Simulation summary

When Y2NiZn (P21/m) is calculated with DFT (r2SCAN), the highest phonon energy is 23 meV.
When YIr2Si2 (I4/mmm, tetragonal) is calculated with PBEsol+SOC, the highest phonon energy is 62 meV.
We ran DFT (r2SCAN) on Y2ZrN3 (P-3m1, trigonal) and found that its highest phonon energy is 70 meV.
We ran DFT (r2SCAN) on BaPt (P63/mmc, hexagonal) and found that its highest phonon energy is 18 meV.